Computed values

Calculations on tetragonal Cd₃Sb₂O₈ [I4₁/a] (temperature: 300) with Boltzmann equation in r²SCAN yield an average κ_L (r2SCAN, 300 K) of 1.76 W/m-K, a smallest principal value of the lattice thermal conductivity tensor at 300 K from the Boltzmann transport equation with r²SCAN of 1.67 W/m-K, a ratio of largest to smallest principal lattice thermal conductivity at 300 K from the phonon Boltzmann equation at the r²SCAN level of 1.16, a mean relative phonon linewidth at 300 K (r2SCAN) of 3.9 % and a Wigner coherence term as a fraction of the total lattice thermal conductivity at 300 K (r2SCAN, Boltzmann transport) of 33.32 %.